compound	symmetry	system	functional	result
In0.978B0.022As	F-43m	random alloy	r2SCAN+rVV10	mean In–As NN distance 2.63 Å; mean B–As NN distance 2.17 Å
Ru0.062Sr0.938O	Fm-3m	substitutionally disordered alloy	r2SCAN	mean Sr–O NN distance 2.56 Å; mean Ru–O NN distance 2.36 Å
Sr0.5Ba0.5Cu2Ga	R-3m	random alloy	r2SCAN	mean Sr–Cu NN distance 3.34 Å; mean Sr–Ga NN distance 3.67 Å; mean Ba–Cu NN distance 3.39 Å; mean Ba–Ga NN distance 3.72 Å
Ti0.1Hf0.9S3	P2_1/m	substitutionally disordered alloy	r2SCAN+rVV10	mean Hf–S NN distance 2.62 Å; mean Ti–S NN distance 2.54 Å
Mo0.967Si0.033Te2	P63/mmc	random alloy	r2SCAN+rVV10	mean Mo–Te NN distance 2.72 Å; mean Si–Te NN distance 2.73 Å
Al0.867Co0.133P	F-43m	random alloy	r2SCAN	mean Al–P NN distance 2.37 Å; mean Co–P NN distance 2.19 Å
Zr2Si0.5Co0.5	I4/mcm	substitutionally disordered alloy	r2SCAN	mean Zr–Si NN distance 2.81 Å; mean Zr–Co NN distance 2.78 Å; average Si–Si nearest-neighbor distance 2.79 Å; mean Si–Co NN distance 2.64 Å; average Co–Co nearest-neighbor distance 2.64 Å
BaSi0.625Ge0.375O3	P212121	random alloy	r2SCAN	mean Si–O NN distance 1.64 Å; mean Ge–O NN distance 1.76 Å